First-principles data

PBEsol predicts that a V_Ti⁰ center in TiNiSi (P6̄2m, No. 189) (27-atom cell) (remark: doubtful: the average over energy may be far from the value at the Fermi level itself, and can even change the other way) has a mean density of states in a window of roughly ±0.4 eV centred on E_F of 0.700 states/eV per atom.
r2SCAN gives Nb₄Ru₄CN₃ (I4mm, No. 107) a mean density of states in a window of roughly ±0.4 eV centred on E_F of 0.606 states/eV per atom.